Simulation summary

orthorhombic ZrSi₃CGe₃ (Pmm2) by GGA-PBEsol → cell volume V 154.8 Å³, number of formula units Z 1